Computed values

r2SCAN+U gives monoclinic WCrO₄ in #12 a net magnetic moment of 0.00 μB per formula unit.
r2SCAN+rVV10 predicts that monoclinic SrSiN₂ in #14 has a net magnetic moment of 0.00 μB per formula unit.
PBE+U predicts that cubic Sn₈Ga₈Rh₇Gd₆ in #225 (remark: another spin order may be lower) has a net magnetic moment of 43.82 μB per formula unit.
HSE06 predicts that monoclinic Mo₂CaO₇ in #4 has a net magnetic moment of 0.00 μB per formula unit.